DFT results

According to LDA, ScInAl₂N₄ (P4̄m2, No. 115) has a unit-cell volume of 97.67 Å³, a number of formula units Z of 1 and a volume per atom of 12.21 Å³.

At the PBEsol level, CuAg₂C₃N₃Se₂S (Cm, No. 8) shows a unit cell volume (24 atoms) of 515.2 Å³.

According to r²SCAN+rVV10, Ba₄Rh (Cmce, No. 64) has a volume of the conventional unit cell of 1018 Å³ and a number of atoms in the cell of 20.

According to HSE06, TiMoAl₂ (Imm2, No. 44) has a unit cell volume (8 atoms) of 123.3 Å³ and a volume per atom of 15.41 Å³.

At the r²SCAN level, Hf₆N (P3̄1m, No. 162) shows a unit-cell volume of 137.5 Å³ and a number of formula units Z of 1.

At the r²SCAN+U+rVV10 level, CsRbMnCl₄ (P2₁/m, No. 11) shows a volume of the unit cell (14 atoms) of 441.7 Å³.

At the r²SCAN level, VMnCo2 (Fm-3m) shows a unit cell volume of 189.8 Å³, a number of formula units Z of 4 and a volume per atom of 11.86 Å³.

At the SevenNet-0 (machine-learned potential) level, KNa₅P₂ (P6̄m2, No. 187) shows a conventional cell volume of 211.1 Å³ and a number of formula units Z of 1.